Crystal & Symmetry & Theory & Curie Weiss temperature [K] \\
\hline
LaCrF$_{6}$ & R-3m & r²SCAN+U & 0.34 \\
Rb$_{2}$LiCrBr$_{6}$ & P-3m1 & r²SCAN+U+rVV10 & -13 \\